DFT results

When monoclinic Li4Ca2MgSi2N6 (C2/m, monoclinic) is calculated with DFT (r2SCAN), the elastic stiffness constant C44 is 104 GPa, the elastic stiffness constant C55 is 112 GPa, the elastic stiffness constant C66 is 88.3 GPa, the elastic stiffness constant C15 is 51.4 GPa, the elastic stiffness constant C25 is -16.0 GPa and the elastic stiffness constant C35 is 38.3 GPa. When monoclinic TlCr5Se8 (C2/m, monoclinic) is calculated with DFT (r2SCAN), the number of electrons in occupied 6s states per Tl atom is 1.9, the normalized first moment of the occupied Tl 6s projected density of states about the VBM is -5.41 eV, the number of electrons in occupied 6p states per Tl atom is 0.8, the number of electrons in occupied 3d states per Cr atom is 4.7, the normalized first moment of the occupied Cr 3d projected density of states about the VBM is -2.36 eV and the number of electrons in occupied 4p states per Se atom is 4.6.